Computed values

[PBEsol+SOC] Mn₂CaAs₂ in P4/nmm (remark: not the ground state): total magnetic moment = 7.13 μB/formula unit
[DFT-HSE06] ZrTh₂O₆ in Fmm2: total magnetic moment per formula unit = 0.00 μB
[RPBE] double perovskite MoCoBa₂O₆ (remark: other calculations of this phase find no net moment): magnetic moment per formula unit = 3.0 μB
[r2SCAN+rVV10] Cd₃CaO₄ in I4/mmm: total spin moment = 0.00 μB/formula unit
[DFT-r2SCAN] Bi₂ErO₄Cl in P4/mmm (remark: 4f moments left out): net magnetic moment = 0.00 μB per formula unit
[DFT-r2SCAN] BeCo₂Fe in Fm3̄m: total magnetic moment = 5.09 μB/formula unit
[DFT-HSE06] antiperovskite SnSr₃O: net moment per formula unit = 0.00 μB
[r2SCAN+rVV10] Co₂MgCaSi₂ in P4/nmm: net magnetic moment = 0.00 μB/formula unit
[DFT-r2SCAN] Pt₂IrB₃ in P3̄m1: total spin moment per formula unit = 0.00 μB
[r2SCAN+U] PtNiBi₂O₆ in R3: net moment = 0.00 μB per formula unit
[DFT-r2SCAN] AgHF2 in Amm2: total magnetic moment = 0.00 μB/formula unit
[DFT-r2SCAN] IrYH₆ in R3̄m: net magnetic moment per formula unit = 0.00 μB
[DFT-PBE] YCoNi2B2 in Cmmm: total magnetic moment = 0.00 μB per formula unit
[DFT-PBE] Hf2Zr3Au3B in P63/mcm: net magnetic moment = 0.00 μB/formula unit
[r2SCAN+U] VTiSr₂O₆ in I4/mmm: magnetic moment = 0.00 μB/formula unit
[r2SCAN+U] NiSrF₆ in R3̄m: total spin moment per formula unit = 0.00 μB